DFT-HSE06 predicts that CuN₂O₆ [Pmn2₁] has a calculated least direct gap of 3.96 eV. HSE06 with spin-orbit coupling, on the junction's k-mesh gives wurtzite-derived Mg₂N₃Sb [Cmc2₁] a calculated band gap of the junction's crystal, with spin-orbit coupling of 2.70 eV. DFT-PBEsol gives Co₄Ni [I4/m] an electron phonon coupling lambda (carriers by spin, minority) of 0.70 and a transport electron phonon coupling (carriers by spin, minority) of 0.78. r2SCAN+rVV10 gives HfS₄Sn [P2/m] an electrons per atom (filled shells, Hf 5d) of 2.5, an electrons per atom (filled shells, Sn 5s) of 1.1, a band centre from the valence band top (filled shells, Sn 5s) of -8.04 eV, an electrons per atom (filled shells, Sn 5p) of 2.0, an electrons per atom (filled shells, S 3p) of 4.6 and a band centre from the valence band top (filled shells, S 3p) of -2.23 eV.